Task: estimate the r2SCAN result for fluorine substituting for oxygen complexed with carbon substituting for oxygen (F_O–C_O) in monoclinic HfO2 in P2_1/c, #14.
Answer: lowest total energy found for defects 4.81 Å apart minus that of the nearest pair in the -1 charge state 0.43 eV